Simulation summary

Calculations on Ca2Pd3Sn2 in R3m with DFT (r2SCAN) yield a convex hull distance ΔE_hull of 81 meV per atom, an atomisation energy per atom of 4.00 eV atom⁻¹, an electronic DOS g(EF) of 0.58 per eV per atom, a bare electronic specific heat coefficient γ of 9.59 mJ/(mol K²), a ρ of 7.07 g/cm³ and a formation energy E_f calculated with spin–orbit coupling (SOC) of -0.714 eV atom⁻¹.
Calculations on Y2Rh2Ga in Immm with DFT (r2SCAN) yield a convex hull distance ΔE_hull of 0.0 meV per atom, an atomisation energy per atom of 5.32 eV atom⁻¹, an electronic DOS g(EF) of 0.50 per eV per atom, a bare electronic specific heat coefficient γ of 5.85 mJ/(mol K²) and a ρ of 7.55 g/cm³.
Calculations on NiRh2Te2 in Ibam with DFT (r2SCAN) yield a convex hull distance ΔE_hull of 32 meV per atom, an atomisation energy per atom of 4.30 eV atom⁻¹, an electronic DOS g(EF) of 0.34 per eV per atom, a bare electronic specific heat coefficient γ of 4.05 mJ/(mol K²), a ρ of 9.93 g/cm³ and a formation energy E_f calculated with spin–orbit coupling (SOC) of -0.272 eV atom⁻¹.
With r²SCAN+rVV10, we obtain for K2MoO2S2 in C2/c a vibrational contribution to the entropy at 50 K of 28.0 J/(mol K), a vibrational contribution to the entropy at 100 K of 79.8 J/(mol K), a vibrational contribution to the entropy at 200 K of 160.3 J/(mol K), a vibrational contribution to the entropy at 298 K of 216.3 J/(mol K), a vibrational contribution to the entropy at 600 K of 327.6 J/(mol K) and a vibrational contribution to the entropy at 1000 K of 413.7 J/(mol K).
With DFT (r2SCAN), we obtain for ScZrZn6 in Amm2 a convex hull distance ΔE_hull of 15 meV per atom, an atomisation energy per atom of 2.64 eV atom⁻¹, an electronic DOS g(EF) of 0.35 per eV per atom, a bare electronic specific heat coefficient γ of 6.56 mJ/(mol K²) and a ρ of 6.84 g/cm³.
With r²SCAN+rVV10, we obtain for SrLa4P5 in Immm a convex hull distance ΔE_hull of 77 meV per atom, an atomisation energy per atom of 5.29 eV atom⁻¹, an electronic DOS g(EF) of 0.67 per eV per atom, a bare electronic specific heat coefficient γ of 15.8 mJ/(mol K²) and a ρ of 4.74 g/cm³.
Calculations on Sr2Pd6SnP in R-3m with DFT (r2SCAN) yield a convex hull distance ΔE_hull of 50 meV per atom, an atomisation energy per atom of 4.20 eV atom⁻¹, an electronic DOS g(EF) of 0.46 per eV per atom, a bare electronic specific heat coefficient γ of 10.7 mJ/(mol K²), a ρ of 7.45 g/cm³ and a formation energy E_f calculated with spin–orbit coupling (SOC) of -0.713 eV atom⁻¹.
With PBEsol+DMFT, we obtain for HfTi3C4 in Pm-3m an electronic specific-heat coefficient γ of 2.664 mJ/(mol K²).
With DFT (r2SCAN), we obtain for Gd3Ag2Al7 in R-3m a convex hull distance ΔE_hull of 0.0 meV per atom, an atomisation energy per atom of 4.07 eV atom⁻¹, an electronic DOS g(EF) of 0.34 per eV per atom, a bare electronic specific heat coefficient γ of 9.6 mJ/(mol K²) and a ρ of 6.19 g/cm³.
With DFT (r2SCAN), we obtain for CrFeAl12 in Amm2 a convex hull distance ΔE_hull of 33 meV per atom, an atomisation energy per atom of 3.75 eV atom⁻¹, an electronic DOS g(EF) of 0.27 per eV per atom, a bare electronic specific heat coefficient γ of 9.0 mJ/(mol K²) and a ρ of 3.39 g/cm³.
Calculations on MgTiIrAl in F-43m with DFT (PBEsol) yield a lowest optical phonon frequency at Γ (imaginary shown as negative) of 174.4 cm^-1, an αV/3 (300 K) of 9.387 ppm/K, an average Grüneisen parameter at 300 K of 1.824, a Cp (300 K) of 89.52 J/(mol K) and a S_298.15 of 103.44 J/(mol K).
With PBEsol+DMFT, we obtain for a (100)-oriented surface of RuCoNi in C2/m (5.2 Å film) an electronic specific-heat coefficient γ of 39.78 mJ/(mol K²).
Calculations on chalcopyrite MgSnAs2 in I-42d with r²SCAN, harmonic yield an upper edge divided by lower edge of the lowest-frequency gap in the r2SCAN phonon spectrum (set to 1 without a gap) of 1.04, a ZPVE (r²SCAN) of 32.2 meV per atom and a S_vib(298 K, r2SCAN) of 137.6 J/(mol K).
With PBEsol+DMFT, we obtain for Sc2ZnPd in Fm-3m an electronic specific-heat coefficient γ of 5.636 mJ/(mol K²).
Calculations on Co2PdGeSi2 in P4/mmm (at 6 GPa) with PBEsol+DMFT yield an electronic specific-heat coefficient γ of 28.182 mJ/(mol K²).
Calculations on CuAl2-type FeGe2 (-2.4% uniaxial strain along [001]) with PBEsol+DMFT yield an electronic specific-heat coefficient γ of 32.07 mJ/(mol K²).